r²SCAN gives the Y-Au compound Y2Au in No. 62 a density of states at the Fermi energy of 0.84 per eV per atom.